Computed values

MnO$_{8}$RbSe$_{2}$ [P-1]
functional: r2SCAN meta-GGA
E above hull: 29 meV atom⁻¹
crystal binding energy relative to isolated atoms: 3.87 eV/atom
D$_{calc}$: 3.79 g/cm^3

Ba$_{2}$Fe$_{2}$O$_{13}$Ti$_{4}$ [C2/m]
functional: r²SCAN+U
bulk modulus K: 142 GPa

ZrMoSn2S8 [C2/m], -2.4% uniaxial strain along [100]
functional: GAM
density of states N(E) averaged over approximately E$_{F}$ ± 0.4 eV: 0.458 states/eV per atom

Rb$_{2}$C$_{6}$O$_{4}$Br$_{2}$·2H$_{2}$O [P2$_{1}$/c], n-type conduction
functional: r²SCAN+SOC
remark: The undoped crystal's own electrons and holes change the coefficient by 10 μV/K or more up to 10¹⁸ per cm³ at 900 K, and the second set's often at heavier doping and lower temperature too. Those values hang on the gap, and on giving electrons and holes the same relaxation time. r2SCAN usually makes a gap too narrow. HSE06 gives these bands a gap of 2.29 eV; The electrons are so heavy that they may hop rather than move in bands, which the calculation assumes
Seebeck coefficient α for a doping density of 1e+18/cm³ at 300 K: -745 μV K⁻¹
Seebeck coefficient α for a doping density of 1e+19/cm³ at 300 K: -547 μV K⁻¹
Seebeck coefficient α for a doping density of 1e+20/cm³ at 300 K: -347 μV K⁻¹
Seebeck coefficient α for a doping density of 1e+21/cm³ at 300 K: -140 μV K⁻¹